Calculated properties

BeCu2O4 (I4_1/amd)
functional: r2SCAN+U
net magnetisation per formula unit: 0.00 μ_B

FeNi2ZnN (P4/mmm)
functional: LDA (VWN)
remark: other calculations of this phase find no net moment
net magnetisation per formula unit: 1.52 μ_B